Compound & Space group & Functional & Bandgap (r2SCAN, SOC included) [eV] \\
\hline
Ca2GaF7 & Pnma & r2SCAN with spin–orbit coupling & 7.40 \\
C$_{14}$H$_{14}$BrF$_{3}$O$_{2}$ & P-1 & r2SCAN with spin–orbit coupling & 3.86 \\
RbCdAlF6 & Imma & r2SCAN with spin–orbit coupling & 5.36 \\
PtSnSe4 & P2/m & r2SCAN with spin–orbit coupling & 0.53 \\
BaGa$_{2}$Si$_{2}$O$_{8}$ & C2/c & r2SCAN with spin–orbit coupling & 4.81 \\
Sr$_{2}$PbCdCl$_{8}$ & P2/m & r2SCAN with spin–orbit coupling & 3.73 \\
NaAg5Br6 & C2/m & r2SCAN with spin–orbit coupling & 1.60 \\
Ba$_{3}$SiO$_{5}$ & I4/mcm & r2SCAN with spin–orbit coupling & 3.98 \\
Ca$_{2}$P$_{6}$O$_{17}$ & P2$_{1}$ & r2SCAN with spin–orbit coupling & 6.25 \\
NH4TlCl4 & I41/a & r2SCAN with spin–orbit coupling & 2.80 \\
C$_{22}$H$_{36}$N$_{2}$O$_{8}$S$_{2}$ & P-1 & r2SCAN with spin–orbit coupling & 3.27 \\
K$_{2}$SrPbO$_{4}$ & P2/m & r2SCAN with spin–orbit coupling & 1.49 \\